Crystal, Symmetry, System, Functional, Result, expt.
cadmium zinc selenide (CdZnSe2), Pmn21, Li replacing Cd (Li_Cd), HSE06, ε(+1/0) − Ev 0.01 eV; Ec − ε(+1/0) 1.84 eV; ε(0/-1) − Ev 0.07 eV; Ec − ε(0/-1) 1.78 eV, -
SrCa3Au, Cm, -, r2SCAN, single-crystal elastic constant C11 34.6 GPa; single-crystal elastic constant C12 16.9 GPa; single-crystal elastic constant C13 12.6 GPa; single-crystal elastic constant C22 35.4 GPa; single-crystal elastic constant C23 19.4 GPa; single-crystal elastic constant C33 26.8 GPa, -
hafnium vanadium tungsten nitride (HfV2WN2), P4mm, -, PBEsol+DMFT, max. long-lived d moment (PM state) 0.361 μB; maximum short-time (τ = 0) d-shell moment 1.890 μB, -
potassium lithium telluride (KLiTe2), Pnma, -, r²SCAN+rVV10, formation energy -0.94 eV/atom, -
Ba2ZrTiO6, Fm-3m, N on O's site, DD-RSH-CAM, ε(+3/+2) − Ev 1.72 eV; Ec − ε(+3/+2) 3.16 eV; ε(0/-1) − Ev 2.35 eV; Ec − ε(0/-1) 2.54 eV, -
Sc3SiB5, R32, -, r2SCAN, logarithmic average phonon frequency ω_log in r2SCAN 46.7 meV; twice the first moment of the Eliashberg function α²F(ω) in r2SCAN 830 meV², -
silver copper sulfide (Ag3CuS2), I41/a, -, r2SCAN, shear modulus 10.1 GPa; Young's modulus E 28.1 GPa; lateral contraction ratio ν 0.39; density ρ 6.50 g cm⁻³; bulk modulus B 37.1 GPa; Ranganathan–Ostoja-Starzewski anisotropy index 0.78, "Ag3CuS2 (jalpaite, I41/amd): density 6.93 g/cm³"
YFeNi2, R-3m, -, r2SCAN, calculated band gap 0.00 eV, -
beta-Al2TiO5, -, -, r2SCAN, 1D u_rms(Al) at 0 K 0.043 Å; 1D u_rms(Ti) at 0 K 0.036 Å; 1D u_rms(O) at 0 K 0.052 Å, -
CdGeAs2(110)/tetragonal BaTiO3(110) interface, -, -, r²SCAN+rVV10, work of separation W_sep 0.96 J m-2; shortest film–substrate distance 1.87 Å; interface dipole potential step ΔV 1.42 eV, -
La2Ga5Al intermetallic, Amm2, -, r2SCAN, bulk elastic modulus 69 GPa, -
ZrNiIn2 intermetallic, Cmcm, -, r2SCAN, volume-normalised absorption cross-section of a small spherical particle in water over 400–700 nm 14 μm²/μm³; volume-normalised absorption cross-section of a small spherical particle in water over 700–1350 nm 4.9 μm²/μm³, -